Calculated properties

When Bi$_{3}$TeSe$_{6}$ (space group P2$_{1}$/m, monoclinic) is calculated with G0W0@r2SCAN, the hot-electron lifetime at 2 eV (G0W0) is 17.7 fs, the hot-electron inelastic mean free path at 2 eV calculated with G0W0 is 5.0 nm and the hot-electron inelastic mean free path at 5 eV calculated with G0W0 is 1.5 nm. When Cu2Si (space group Fm-3m) is calculated with G0W0@r2SCAN, the hot-electron lifetime at 2 eV (G0W0) is 7.5 fs, the hot-electron inelastic mean free path at 2 eV calculated with G0W0 is 6.9 nm, the hot-electron inelastic mean free path at 5 eV calculated with G0W0 is 3.2 nm, the inelastic lifetime τ of 2 eV holes in the G0W0 approximation is 9.9 fs and the inelastic scattering length of holes at 2 eV in the G0W0 approximation is 5.7 nm. When TiNbS$_{4}$ (space group P2/m, monoclinic) (start: r²SCAN) is calculated with G0W0@r2SCAN, the hot-electron lifetime at 2 eV (G0W0) is 1.6 fs, the hot-electron inelastic mean free path at 2 eV calculated with G0W0 is 0.3 nm, the inelastic lifetime τ of 2 eV holes in the G0W0 approximation is 6.5 fs, the inelastic scattering length of holes at 2 eV in the G0W0 approximation is 3.0 nm and the hot-electron inelastic mean free path at 5 eV calculated with G0W0 is 0.4 nm.